At the PBEsol level, Hf₆CrPb₂ (space group P-62m) shows a unit-cell volume (9 atoms) of 188.9 Å³.